{"formula": "double perovskite TaInBa2O6(110) surface", "xc": "the study of adsorption in HSE06+D4 (starting from r2SCAN's structures)", "E_ads(H) from HSE06+D4 [eV]": -1.221}